{"formula": "ScY3O6", "sg": "Cmc2_1", "xc": "r2SCAN meta-GGA", "average self-force constant of Y [N/m]": 238, "average self-force constant of Sc [N/m]": 308, "average self-force constant of O [N/m]": 171}